First-principles data

## Cd2SSe (P3m1)
Stillinger-Weber (force field) results
volume of the conventional unit cell: 104.9 Å³
number of formula units Z: 1

## HgTlGaSnBr4 (Cm)
HSEsol results
conventional cell volume (Z = 2): 493.8 Å³
volume per atom: 30.86 Å³